[DFT-r2SCAN] DyGe2Ni (Immm) (remark: the crystal is unstable): energy given off on taking up solid Al = 0.54 eV per Al atom